Calculated properties

Rh₂Ba₃O₉ (space group R3̄c, no. 167); r2SCAN; phonon entropy at 50 K 35 J/(mol K); phonon entropy at 100 K 106 J/(mol K); phonon entropy at 200 K 235 J/(mol K); phonon entropy at 298 K 339 J/(mol K); phonon entropy at 600 K 554 J/(mol K); phonon entropy at 1000 K 727 J/(mol K)
Sr2Ca3Sb4 (space group P21/c); r2SCAN+rVV10; phonon entropy at 50 K 57.6 J/(mol K); phonon entropy at 100 K 155.7 J/(mol K); phonon entropy at 200 K 290.7 J/(mol K); phonon entropy at 298 K 376.2 J/(mol K); phonon entropy at 600 K 531.0 J/(mol K); phonon entropy at 1000 K 645.3 J/(mol K)
FeNi3 (space group Imm2); r2SCAN; hull distance 102 meV/atom; cohesive energy 4.68 eV per atom; DOS at E_F 1.05 per eV per atom; band value of the electronic specific heat coefficient 9.92 mJ/(mol K²); calculated density 8.87 g/cc
Y2RhIrGa2 (space group Pmc21); r2SCAN; hull distance 0.0 meV/atom; cohesive energy 5.36 eV per atom; DOS at E_F 0.66 per eV per atom; band value of the electronic specific heat coefficient 9.30 mJ/(mol K²); calculated density 8.93 g/cc; formation energy per atom including spin-orbit coupling -0.940 eV per atom
Al₃Cu₂Rh (space group P3̄m1, no. 164); r2SCAN; hull distance 22 meV/atom; cohesive energy 4.56 eV per atom; DOS at E_F 0.21 per eV per atom; band value of the electronic specific heat coefficient 3.00 mJ/(mol K²); calculated density 6.60 g/cc
Sn₄Au₃MgLa₂ (space group P4̄m2, no. 115); r2SCAN; hull distance 55 meV/atom; cohesive energy 3.95 eV per atom; DOS at E_F 0.35 per eV per atom; band value of the electronic specific heat coefficient 8.2 mJ/(mol K²); calculated density 9.20 g/cc; formation energy per atom including spin-orbit coupling -0.673 eV per atom
Tc₂ThSi₂ (space group I4/mmm, no. 139); r2SCAN, harmonic, at constant volume; harmonic phonon specific heat C_ph at 298 K using the r2SCAN functional 111.5 J/(mol K)
Pd₁₂FeY₃ (space group P4/mmm, no. 123); r2SCAN; hull distance 19 meV/atom; cohesive energy 4.82 eV per atom; DOS at E_F 0.49 per eV per atom; band value of the electronic specific heat coefficient 18.4 mJ/(mol K²); calculated density 10.07 g/cc
La2MgSiO6 (space group R-3); r2SCAN; isochoric heat capacity C_V at T = 50 K 27 J/(mol K); isochoric heat capacity C_V at T = 100 K 72 J/(mol K); isochoric heat capacity C_V at T = 200 K 143 J/(mol K); isochoric heat capacity C_V at T = 298 K 185 J/(mol K); isochoric heat capacity C_V at T = 600 K 229 J/(mol K); isochoric heat capacity C_V at T = 1000 K 242 J/(mol K)
CsHPo (space group Amm2); r2SCAN+rVV10; hull distance 13 meV/atom; cohesive energy 2.49 eV per atom; DOS at E_F 0.49 per eV per atom; band value of the electronic specific heat coefficient 3.45 mJ/(mol K²); calculated density 5.23 g/cc; formation energy per atom including spin-orbit coupling -0.612 eV per atom
PdPt₂LaCa₂Ge₃ (space group Amm2, no. 38), on the lattice of Ca2LaPt2PdSn3; PBEsol+DMFT; Sommerfeld coefficient 11.502 mJ/(mol K²)
Rh₅La₂Si₂ (space group P4/mmm, no. 123); r2SCAN; hull distance 106 meV/atom; cohesive energy 5.82 eV per atom; DOS at E_F 0.47 per eV per atom; band value of the electronic specific heat coefficient 10.08 mJ/(mol K²); calculated density 8.88 g/cc
B20 manganese monosilicide (MnSi), +1.5% uniaxial strain along [001]; PBEsol+DMFT; Sommerfeld coefficient 11.062 mJ/(mol K²) [experiment: unstrained MnSi (P213): Sommerfeld coefficient = 38 mJ/(mol K²) (early sample of moderate quality, heat capacity)]
Li2CaSiO4 (space group I-42m); r2SCAN; isochoric heat capacity C_V at T = 50 K 10.4 J/(mol K); isochoric heat capacity C_V at T = 100 K 43.2 J/(mol K); isochoric heat capacity C_V at T = 200 K 101.6 J/(mol K); isochoric heat capacity C_V at T = 298 K 136.8 J/(mol K); isochoric heat capacity C_V at T = 600 K 178.4 J/(mol K); isochoric heat capacity C_V at T = 1000 K 191.2 J/(mol K)
AlCo₅ (space group P6̄2m, no. 189), +2% biaxial strain in the (0001) plane; PBEsol+DMFT; Sommerfeld coefficient 62.64 mJ/(mol K²)
NbTi (space group P2₁/m, no. 11); r2SCAN; hull distance 48 meV/atom; cohesive energy 5.51 eV per atom; DOS at E_F 1.43 per eV per atom; band value of the electronic specific heat coefficient 6.72 mJ/(mol K²); calculated density 6.65 g/cc [experiment: Ti0.5Nb0.5 (alloy, Im-3m): Sommerfeld coefficient = 10.76 mJ/(mol K²) (low-temperature specific heat)]
ZnPt₂Zr (space group Pmmn, no. 59); r2SCAN; hull distance 0.0 meV/atom; cohesive energy 5.61 eV per atom; DOS at E_F 0.34 per eV per atom; band value of the electronic specific heat coefficient 3.16 mJ/(mol K²); calculated density 14.02 g/cc; formation energy per atom including spin-orbit coupling -0.956 eV per atom
HfPdSi (space group P-62m); r2SCAN; lowest zone-centre optic mode frequency (negative when imaginary) 90.60 1/cm; average linear CTE at 300 K 9.073 10⁻⁶/K; mode-averaged Grüneisen parameter at T = 300 K 2.047; C_p at 300 K 70.47 J/(mol K); entropy S at T = 298.15 K 95.79 J/(mol K)
Al₃AuZr₂ (space group R3̄m, no. 166); r2SCAN; hull distance 0.0 meV/atom; cohesive energy 4.95 eV per atom; DOS at E_F 0.51 per eV per atom; band value of the electronic specific heat coefficient 7.14 mJ/(mol K²); calculated density 7.21 g/cc; formation energy per atom including spin-orbit coupling -0.701 eV per atom
CdLi₃F₆ (space group R3, no. 146); r2SCAN; hull distance 90 meV/atom; cohesive energy 3.67 eV per atom; DOS at E_F 0.70 per eV per atom; band value of the electronic specific heat coefficient 16.6 mJ/(mol K²); calculated density 3.88 g/cc
Zn₂Rh₆B (space group Fm3̄m, no. 225); r2SCAN; hull distance 63 meV/atom; cohesive energy 4.89 eV per atom; DOS at E_F 0.73 per eV per atom; band value of the electronic specific heat coefficient 15.48 mJ/(mol K²); calculated density 10.59 g/cc
terbium niobate (TbNbO4) (space group C2/c, no. 15); r2SCAN; isochoric heat capacity C_V at T = 50 K 18.0 J/(mol K); isochoric heat capacity C_V at T = 100 K 49.2 J/(mol K); isochoric heat capacity C_V at T = 200 K 91.2 J/(mol K); isochoric heat capacity C_V at T = 298 K 113.4 J/(mol K); isochoric heat capacity C_V at T = 600 K 138.0 J/(mol K); isochoric heat capacity C_V at T = 1000 K 145.2 J/(mol K)
Zn₂Ag₈Cu (space group C2/m, no. 12); r2SCAN; hull distance 58 meV/atom; cohesive energy 2.68 eV per atom; DOS at E_F 0.27 per eV per atom; band value of the electronic specific heat coefficient 6.9 mJ/(mol K²); calculated density 9.86 g/cc
Li3UF6 (space group Cmcm); harmonic phonons (r2SCAN+U, with PBEsol+U's Born charges); first phononic bandgap edge ratio f_upper/f_lower from r2SCAN+U (1 when there is no gap) 1; E_ZPE (r²SCAN+U) 53.5 meV/atom; phonon entropy at 298 K calculated with r²SCAN+U 228 J/(mol K); r2SCAN+U harmonic constant-volume heat capacity at 298 K 209 J/(mol K)
BiPO4 (space group P213); r2SCAN, quasi-harmonic to first order, at constant pressure, with the electrons' part, if any; constant-pressure heat capacity C_p at 300 K computed with the r2SCAN functional 105.6 J/(mol K)
CsCl-type ruthenium aluminide (RuAl); PET-OMAD-S (machine-learned potential); average linear CTE at 300 K 8.294 10⁻⁶/K; mode-averaged Grüneisen parameter at T = 300 K 1.818; C_p at 300 K 44.98 J/(mol K); entropy S at T = 298.15 K 50.68 J/(mol K)
Al₂AgIr₂MnTi₂ (space group P4̄m2, no. 115); r2SCAN; hull distance 63 meV/atom; cohesive energy 5.28 eV per atom; DOS at E_F 0.28 per eV per atom; band value of the electronic specific heat coefficient 5.20 mJ/(mol K²); calculated density 10.19 g/cc; formation energy per atom including spin-orbit coupling -0.666 eV per atom
VTiO₄ (space group Pmma, no. 51), (1 0 0) facet, 3.8 Å film; PBEsol+DMFT; Sommerfeld coefficient 38.988 mJ/(mol K²)
CoVSi (space group R3̄m, no. 166), (112̄0) facet, 5.6 Å film; PBEsol+DMFT; Sommerfeld coefficient 28.752 mJ/(mol K²)
Ca2MgWO6 (space group P21/c); r2SCAN; isochoric heat capacity C_V at T = 50 K 23 J/(mol K); isochoric heat capacity C_V at T = 100 K 74 J/(mol K); isochoric heat capacity C_V at T = 200 K 151 J/(mol K); isochoric heat capacity C_V at T = 298 K 191 J/(mol K); isochoric heat capacity C_V at T = 600 K 231 J/(mol K); isochoric heat capacity C_V at T = 1000 K 242 J/(mol K)
IrLiGe (space group P4/nmm, no. 129); r2SCAN; hull distance 0.0 meV/atom; cohesive energy 4.70 eV per atom; DOS at E_F 0.21 per eV per atom; band value of the electronic specific heat coefficient 1.50 mJ/(mol K²); calculated density 8.98 g/cc; formation energy per atom including spin-orbit coupling -0.492 eV per atom
Al₃Ga₃Ag (space group P1̄, no. 2); r2SCAN; hull distance 107 meV/atom; cohesive energy 3.07 eV per atom; DOS at E_F 0.34 per eV per atom; band value of the electronic specific heat coefficient 5.67 mJ/(mol K²); calculated density 5.63 g/cc